{"formula": "Ba₃SiO", "sg": "Pnma", "xc": "r²SCAN+rVV10", "orientation-averaged linear expansion coefficient α(300 K) [ppm/°C]": 12.0, "coefficient of thermal expansion at 300 K in the full quasiharmonic approximation [ppm/°C]": 12.8, "Grüneisen parameter γ at 300 K": 1.17, "thermal pressure coefficient γV at 300 K [MPa/K]": 1.5, "relative volume increase due to zero-point motion [% of volume]": 0.43, "equilibrium volume at 300 K [Å³/atom]": 30.75}
{"formula": "tetragonal YC₂", "xc": "r²SCAN", "orientation-averaged linear expansion coefficient α(300 K) [ppm/°C]": 10.1, "linear thermal expansivity α averaged over the range 300–1000 K [ppm/°C]": 11.4, "coefficient of thermal expansion at 300 K in the full quasiharmonic approximation [ppm/°C]": 10.7, "electronic component αe of the coefficient of thermal expansion [ppm/°C]": 0.1, "Grüneisen parameter γ at 300 K": 1.51, "thermal pressure coefficient γV at 300 K [MPa/K]": 3.4, "measured": "linear thermal expansion coefficient 7 10⁻⁶/K (293 to 1273 K)"}